| compound | theory | theoretical VBM–CBM gap [eV] |
|---|---|---|
| calcium metagermanate wollastonite | r²SCAN | 4.28 |